Calculated properties

* ThO(CN2) (space group C2/m): r2SCAN density 7.29 g/cm³, energy above competing phases 72 meV/atom, cohesive energy 6.88 eV/atom
* Zr2SbN (space group #194): r2SCAN+rVV10 density 7.62 g/cm³, energy above competing phases 128 meV/atom, cohesive energy 6.19 eV/atom, states at Fermi level 0.40 per eV per atom
* takedaite (tricalcium diborate): r2SCAN density 3.12 g/cm³, energy above competing phases -52 meV/atom, cohesive energy 6.39 eV/atom [experiment: density = 3.1 g/cm³ (takedaite, measured specific gravity)]
* sphalerite zinc(II) selenide: r2SCAN density 5.27 g/cm³, energy above competing phases -527 meV/atom, cohesive energy 2.85 eV/atom [experiment: density = 5.26 g/cm³ (cubic), cohesive energy = 124.5 kcal/mol]
* OsV2O6 (space group #113): r2SCAN density 7.10 g/cm³, cohesive energy 5.94 eV/atom, states at Fermi level 0.12 per eV per atom
* Fe3PtAl2 (space group P-3m1): PBE density 8.97 g/cm³, energy above competing phases 46 meV/atom, cohesive energy 4.95 eV/atom, states at Fermi level 0.99 per eV per atom
* HfTc3B2 (space group #191): r2SCAN density 10.55 g/cm³, energy above competing phases 242 meV/atom, cohesive energy 6.59 eV/atom, states at Fermi level 0.70 per eV per atom
* NaNi2O3 (space group #10): r2SCAN+U density 5.51 g/cm³, energy above competing phases 124 meV/atom, states at Fermi level 0.39 per eV per atom
* zinc telluride (space group #216): PBEsol density 5.747 g/cm³, mean distance to the nearest neighbour 2.626 Å, lattice constant a 6.064 Å, mean distance from the Zn site to its 4 nearest neighbours 2.626 Å [experiment: density = 5.636 g/cm³ (cubic, single crystal, 298 K), a = 6.103 Å (cubic)]
* ZnMn2O4 (space group I41/amd): r2SCAN density 5.28 g/cm³, energy above competing phases -29 meV/atom, cohesive energy 4.75 eV/atom [experiment: density = 5.2 g/cm³ (hetaerolite)]
* ScTa2W3Pt2 (space group P4/mmm): PBE density 16.22 g/cm³, cohesive energy 7.51 eV/atom, states at Fermi level 0.65 per eV per atom
* niobium subcarbide (space group #164): PBEsol density 7.926 g/cm³, mean distance to the nearest neighbour 2.180 Å, lattice constant a 3.110 Å, lattice constant c 4.947 Å, mean distance from the Nb site to its 3 nearest neighbours 2.180 Å [experiment: density = 7.86 g/cm³ (Mo2C type, pycnometer), a = 3.122, c = 4.964 Å (Mo2C type)]
* LiC3I (space group #147): r2SCAN+rVV10 density 3.33 g/cm³, energy above competing phases 31 meV/atom, cohesive energy 5.76 eV/atom, states at Fermi level 0.00 per eV per atom
* MnAuGe (space group #216): r2SCAN density 9.47 g/cm³, energy above competing phases 81 meV/atom, cohesive energy 3.66 eV/atom, states at Fermi level 0.27 per eV per atom
* UOF (space group #129): r2SCAN density 9.67 g/cm³, cohesive energy 6.63 eV/atom
* Sc2Ti8As11 (space group #187): r2SCAN density 5.59 g/cm³, energy above competing phases 47 meV/atom, cohesive energy 4.73 eV/atom, states at Fermi level 0.48 per eV per atom
* Y3NiZn3Si2 (space group #189): r2SCAN density 5.76 g/cm³, energy above competing phases 28 meV/atom, cohesive energy 4.06 eV/atom, states at Fermi level 0.39 per eV per atom
* AlCl3F6 (space group #148): vdW-DF3-opt2 density 2.39 g/cm³, energy above competing phases 172 meV/atom
* tellurite (tellurium(IV) oxide): r2SCAN density 5.55 g/cm³, energy above competing phases -63 meV/atom, cohesive energy 3.71 eV/atom [experiment: density = 5.7514 g/cm³ (tellurite, 298 K, X-ray diffraction); TeO2 (P41212): cohesive energy = 3.57 eV per atom (heats of formation)]
* RbBiSbF7 (space group #31): r2SCAN density 5.18 g/cm³, energy above competing phases 43 meV/atom, cohesive energy 3.82 eV/atom
* UVN3 (space group #62): r2SCAN density 9.99 g/cm³, cohesive energy 6.25 eV/atom, states at Fermi level 0.621 per eV per atom
* Ni4GaGe (space group Pmn21): PBEsol density 9.19 g/cm³, states at Fermi level 0.36 per eV per atom
* magnesium dicarbide (space group #136): rev-vdW-DF2 density 2.10 g/cm³, energy above competing phases 350 meV/atom [experiment: density = 2.07 g/cm³ (tetragonal)]
* Ce2MgNi2 (space group #127): r2SCAN density 6.88 g/cm³, energy above competing phases 63 meV/atom, cohesive energy 4.04 eV/atom, states at Fermi level 1.28 per eV per atom